DFT results

| crystal | space group | theory | product of resistivity and electron mean free path along the least favourable axis [×10⁻¹⁶ Ω m²] |
|---|---|---|---|
| Sc₅YSe₆ | C2/m | r²SCAN | 13.4 |